Simulation summary

compound; space group; functional; result
ZnSnAsP; I212121, orthorhombic; the study of doping limits (r2SCAN, against HSE06's band edges); "n-type doping limit below the conduction band minimum -0.061 eV; p-type pinning energy relative to the VBM -0.10 eV"
Cu2SnSeS2; Cmc21, orthorhombic; the study of doping limits (r2SCAN, against HSE06's band edges); "n-type doping limit below the conduction band minimum -0.21 eV; p-type pinning energy relative to the VBM -0.45 eV"
ordered Bi2Te1.5S1.5; R3m, rhombohedral; the study of doping limits (r2SCAN+rVV10, against HSE06's band edges); n-type doping limit below the conduction band minimum -0.30 eV
CsTmZnSe3; Cmcm; the study of doping limits (r2SCAN+rVV10, against HSE06's band edges); "n-type doping limit below the conduction band minimum 0.61 eV; p-type pinning energy relative to the VBM -0.33 eV; larger of the doping-limit offsets E_C − E_lim(n) and E_lim(p) − E_V 0.61 eV"
Cu2CdGeTe2S2; C2; the study of doping limits (r2SCAN, against HSE06's band edges); "n-type doping limit below the conduction band minimum 0.408 eV; p-type pinning energy relative to the VBM 0.00 eV"